First-principles data

Compound; Symmetry; System; experiment; Functional; Remark; Result
CaMgTi2O6; R3; -; -; DFT-r2SCAN; -; ΔH_f -3.31 eV atom⁻¹
ordered SnS0.6Se1.4; P3m1, trigonal; under biaxial strain of +3% in the (0001) plane, other dimensions fixed; -; rev-vdW-DF2; -; "ΔE vs. the undeformed cell 17.20 meV per atom; mean in-plane stress σ_∥ (positive = tensile) 3.446 GPa"
ZrVC2; R3m; -; -; DFT-PBEsol; without LO-TO splitting; highest phonon wavenumber at q = 0 (without LO–TO splitting) 718 cm^-1
ZnRb3Cl5; I4/mcm, tetragonal; -; -; DFT-PBEsol; -; calculated VBM–CBM gap 4.25 eV
Rb2ZnSiTe4; C2; -; -; DFT-r2SCAN; -; net magnetic moment μ 0.00 μ_B/atom
NaCl-type BaS; -; biaxially strained by -2.4% in the (110) plane; unstrained BaS (rock salt, Fm-3m): band gap 3.78 eV (indirect); GW (G0W0 from PBE); -; calculated VBM–CBM gap 3.26 eV
Ba2RuH6; Fm-3m; -; -; DFT-HSE06; -; calculated direct band gap 3.46 eV
MgNiB; Pnma; wavelength: 250, thickness: 10; -; DFT-PBEsol; -; "CIE b* 14; chroma C* 14; solar-weighted absorptance of a planar surface 41 %; light transmittance τ_v of a layer of thickness 10 nm under daylight illumination 28 %; photon-energy span of the hyperbolic band 0.00 eV; reflectance contrast between polarisations at 250 nm 10 points"
EuPdGaSn; Cmc21; -; -; DFT-r2SCAN; -; bulk elastic modulus 56 GPa
SnCdS2; P-4m2, tetragonal; -; -; DFT (LDA); -; calculated E_g (direct) 0.794 eV
AuRbO; I4/mmm, tetragonal; -; -; DFT-HSE06; -; calculated direct band gap 2.80 eV
NaAsF6; R-3, rhombohedral; -; -; r2SCAN, of the electrons alone, at long wavelengths; -; "birefringence magnitude 0.004; refractive index 1.380"